Computed values

r²SCAN+rVV10 shifted to the HSE06 gap predicts that SrNpBr$_{6}$ in C2/m has a refractive index n along [010] at λ = 589 nm of 1.89, a refractive index at 589 nm at 29° to the c axis of 1.91 and a refractive index at 589 nm in a direction 45° from the a axis of 1.92. r²SCAN shifted to the HSE06 gap predicts that Ba$_{4}$InReO$_{8}$ in Cmmm has an index of refraction along a at a wavelength of 589 nm of 2.10, a refractive index n along [010] at λ = 589 nm of 2.14 and a refractive index for 589 nm light polarised parallel to the c-axis of 2.09. r²SCAN+rVV10 shifted to the HSE06 gap gives Cd$_{3}$Te$_{2}$S in P3m1 a n$_{⊥c}$ (λ = 589 nm) of 2.72 and a refractive index for 589 nm light polarised parallel to the c-axis of 2.83. r²SCAN+rVV10 shifted to the HSE06 gap gives SbNS$_{2}$Cl$_{6}$ in Immm an index of refraction along a at a wavelength of 589 nm of 1.96, a refractive index n along [010] at λ = 589 nm of 2.87 and a refractive index for 589 nm light polarised parallel to the c-axis of 1.89. r²SCAN+rVV10 shifted to the HSE06 gap predicts that HgUO$_{2}$(TeO$_{3}$)$_{2}$ in C2/m has a refractive index n along [010] at λ = 589 nm of 2.05, a refractive index (589 nm, nearly ⊥ bc plane) of 2.05 and a refractive index at 589 nm at 5° to the c axis of 2.15. r²SCAN+rVV10 shifted to the HSE06 gap gives Ba2CaIn2As4 in C2/m a refractive index at 589 nm at 10° to the c axis of 3.59, a refractive index n along [010] at λ = 589 nm of 3.60 and a refractive index at 589 nm in a direction 29° from the a axis of 4.03. r²SCAN+U shifted to the HSE06 gap predicts that AcCo$_{4}$O$_{8}$ in C2/m has a refractive index at 589 nm approximately along c* of 2.22, a refractive index n along [010] at λ = 589 nm of 2.49 and a refractive index at 589 nm in a direction 6° from the a axis of 2.66. r²SCAN shifted to the HSE06 gap gives CaUMo$_{4}$O$_{16}$ in P2/c a refractive index n along [010] at λ = 589 nm of 2.14, a refractive index (589 nm, nearly ⊥ bc plane) of 2.16 and a refractive index at 589 nm at 10° to the c axis of 2.17. r²SCAN+U shifted to the HSE06 gap gives BaEr$_{2}$CoO$_{5}$ in Pnma an index of refraction along a at a wavelength of 589 nm of 2.07, a refractive index n along [010] at λ = 589 nm of 2.03 and a refractive index for 589 nm light polarised parallel to the c-axis of 2.06. r²SCAN shifted to the HSE06 gap predicts that NaTlPtO4 in Imma has an index of refraction along a at a wavelength of 589 nm of 2.47, a refractive index n along [010] at λ = 589 nm of 2.33 and a refractive index for 589 nm light polarised parallel to the c-axis of 2.43. r²SCAN+rVV10 shifted to the HSE06 gap predicts that NpI4 in C2/c has a refractive index at 589 nm in a direction 33° from the a axis of 2.41, a refractive index at 589 nm for light polarized at 6° to b of 2.59 and a refractive index at 589 nm at 34° to the c axis of 2.72. r²SCAN shifted to the HSE06 gap gives Sr$_{2}$N$_{2}$Br in C2/c a refractive index n along [010] at λ = 589 nm of 1.97, a refractive index at 589 nm at 6° to the c axis of 1.88 and a refractive index (589 nm, nearly ⊥ bc plane) of 2.21. r²SCAN shifted to the HSE06 gap gives Ca$_{3}$NS in C2/c a refractive index at 589 nm in a direction 42° from the a axis of 2.12, a refractive index at 589 nm at 34° to the c axis of 2.62 and a refractive index n along [010] at λ = 589 nm of 2.67. r²SCAN+rVV10 shifted to the HSE06 gap gives CsRbVS3 in C2/m a refractive index n along [010] at λ = 589 nm of 2.03, a refractive index at 589 nm in a direction 13° from the a axis of 2.26 and a refractive index at 589 nm at 50° to the c axis of 2.51. r²SCAN shifted to the HSE06 gap predicts that CaZrGe$_{2}$O$_{7}$ in C2 has a refractive index at 589 nm at 14° to the c axis of 1.80, a refractive index n along [010] at λ = 589 nm of 1.83 and a refractive index at 589 nm in a direction 26° from the a axis of 1.83. r²SCAN shifted to the HSE06 gap predicts that Tl$_{3}$AcAs$_{2}$O$_{6}$ in P$\bar{3}$m1 has a n$_{⊥c}$ (λ = 589 nm) of 2.21 and a refractive index for 589 nm light polarised parallel to the c-axis of 2.29. r²SCAN shifted to the HSE06 gap gives RbSbF$_{6}$ in R$\bar{3}$ a n$_{⊥c}$ (λ = 589 nm) of 1.43 and a refractive index for 589 nm light polarised parallel to the c-axis of 1.44. r²SCAN+rVV10 shifted to the HSE06 gap predicts that BaPtCl4 in I-4m2 has a n$_{⊥c}$ (λ = 589 nm) of 1.89 and a refractive index for 589 nm light polarised parallel to the c-axis of 1.70. r²SCAN+U+rVV10 shifted to the HSE06 gap gives KCoBr2F in P21/m a refractive index at 589 nm in a direction 23° from the a axis of 1.77, a refractive index at 589 nm at 54° to the c axis of 1.82 and a refractive index n along [010] at λ = 589 nm of 1.87. r²SCAN shifted to the HSE06 gap predicts that Ge$_{3}$Si in P$\bar{4}$m2 has a n$_{⊥c}$ (λ = 589 nm) of 4.68 and a refractive index for 589 nm light polarised parallel to the c-axis of 4.64. r²SCAN+rVV10 shifted to the HSE06 gap gives Tl$_{3}$LaY$_{2}$Se$_{6}$ in C2/m an index of refraction along a at a wavelength of 589 nm of 2.93, a refractive index n along [010] at λ = 589 nm of 2.93 and a refractive index at 589 nm normal to the ab plane of 3.03. r²SCAN+rVV10 shifted to the HSE06 gap gives C15H18Cl2S2 in C2/c a refractive index n along [010] at λ = 589 nm of 1.77, a refractive index at 589 nm in a direction 13° from the a axis of 1.78 and a refractive index at 589 nm at 38° to the c axis of 1.96. r²SCAN+rVV10 shifted to the HSE06 gap gives KAg2TaSe4 in Ama2 an index of refraction along a at a wavelength of 589 nm of 2.57, a refractive index n along [010] at λ = 589 nm of 2.65 and a refractive index for 589 nm light polarised parallel to the c-axis of 2.62. r²SCAN+rVV10 shifted to the HSE06 gap gives C$_{26}$H$_{16}$N$_{2}$S$_{2}$ in P$\bar{1}$ a refractive index at 589 nm for light polarized at 33° to b of 1.64, a refractive index at 589 nm in a direction 27° from the a axis of 2.26 and a refractive index at 589 nm at 25° to the c axis of 4.66.